Computed values

With hybrid DFT (HSE06), we obtain for cubic Rh3Ga(111) surface in Pm-3m, cubic (thickness t = 8.8 Å) a calculated band gap of 0.00 eV.

With mTASK, we obtain for tetragonal BaMgGe in P4/nmm, tetragonal (remark: doubtful: so small a gap may close between the k-points) a calculated band gap of 0.03 eV.

With DFT (r2SCAN), we obtain for C14 Laves phase DyMg2 in P6_3/mmc, hexagonal an unscreened intraband plasma energy of 3.28 eV, a minimum unscreened plasma energy over polarizations of 3.09 eV, a ħω of the lowest plasmon of 11.47 eV, a localised surface plasmon Q factor (−ε_1/ε_2) for 633 nm light of 0.38, a solar absorptivity of the opaque material of 34 % and a light transmittance τ_v of a 10 nm layer of 36 %.

Calculations on ScSiO2N in P63cm with DFT (r2SCAN) yield an atomic volume of 9.7 Å^3/atom.

With DFT (r2SCAN), we obtain for AcNiSi3 in I4mm an unscreened intraband plasma energy of 4.68 eV, a minimum unscreened plasma energy over polarizations of 2.42 eV, a ħω of the lowest plasmon of 15.18 eV, a solar absorptivity of the opaque material of 42 %, a light transmittance τ_v of a 10 nm layer of 18 % and a bandwidth of hyperbolic dispersion of 0.00 eV.

With DFT (r2SCAN), we obtain for trigonal BiTiTeO6 in P-31c, trigonal an energy above the ground-state hull of 128 meV/atom, an E_coh of 4.72 eV/atom, a theoretical density of 6.63 g/cm^3 and a ΔH_f (incl. SOC) of -1.734 eV/atom.

With Boltzmann equation in the hybrid HSE06, we obtain for monoclinic ferrous oxide in C2/c, monoclinic (temperature: 300) an average phonon linewidth-to-frequency ratio at room temperature from the Boltzmann transport equation with HSE06 of 4.10 % and a HSE06 BTE fraction of phonon thermal conductivity arising from intermode tunneling at room temperature of 4.42 %.

With DFT (r2SCAN), we obtain for Ni_i migration in θ-aluminium oxide in C2/m, monoclinic (q=0) an E_m along [0 1 0] of 0.44 eV, a (2 0 -1) in-plane migration barrier (upper bound) of 2.29 eV and an upper bound to the energy barrier for migration in three dimensions of 2.61 eV.

With r2SCAN+U, we obtain for Fe6OF11 in P1 a formation enthalpy of -2.44 eV/atom.

With DFT (r2SCAN), we obtain for CaAgAu2 in Pmmn an abs. cross section per particle volume (small sphere in water, 400–700 nm) of 36 μm²/μm³ and an abs. cross section per particle volume (small sphere in water, 700–1350 nm) of 3.1 μm²/μm³.

Calculations on orthorhombic AgBiPtS3 in P2_12_12_1, orthorhombic with DFT (r2SCAN) yield a minimum Pt–S interatomic distance of 2.31 Å, a minimum Ag–S interatomic distance of 2.48 Å and a minimum Bi–S interatomic distance of 2.62 Å.

With r2SCAN with HSE06 band edges, we obtain for Ce on Zn's site in Mg2ZnO3 in Cmc21 (remark: further charges may be stable) a zero-phonon energy for hole capture at a centre of charge +1 of 2.15 eV, a reorganization energy for hole capture by the q = +1 defect of 0.80 eV, a mean phonon energy of the q → q + 1 hole-capture transition with q = +1 of 62 meV, a Huang–Rhys factor (lower bound) for hole capture in the +1 charge state of 12.8, a classical hole capture barrier (q = +1) of 0.57 eV and a luminescence peak if a centre of charge +1 captures a hole radiatively of 1.35 eV.

Calculations on tetragonal Ca5Sb3F in I4/mcm, tetragonal with r2SCAN+rVV10 and r2SCAN yield an electron Fröhlich parameter α_e of 1.27, a stabilisation energy of the electron polaron of 30 meV, a polaron effective mass m*_p (electron) of 0.83 m_0, a hole–LO-phonon Fröhlich coupling α_h of 0.879, an E_b (hole polaron) of 21 meV and a polaron effective mass m_p* (holes) of 0.39 m_0.

Calculations on tetragonal beryllium diphosphide in P4_12_12, tetragonal with DFT (r2SCAN) yield a single-crystal elastic constant C11 of 162 GPa, a single-crystal elastic constant C12 of 62.5 GPa, a single-crystal elastic constant C13 of 46.2 GPa, a single-crystal elastic constant C33 of 155 GPa, a single-crystal elastic constant C44 of 68.6 GPa and a single-crystal elastic constant C66 of 91.0 GPa.

Calculations on tetragonal AuGaS2 in I-42d, tetragonal with PBEsol+SOC yield a formation enthalpy of -0.37 eV/atom.

With DFT (r2SCAN), we obtain for Lu2Ti2O5Se2 in I4/mmm a B/G ratio of 1.34, a compressional wave velocity of 4.37 km/s, a transverse sound velocity of 2.67 km/s, a Debye velocity of 2.95 km/s, a θ_D of 353 K and a glass limit of κ_lat of 0.87 W/(m·K).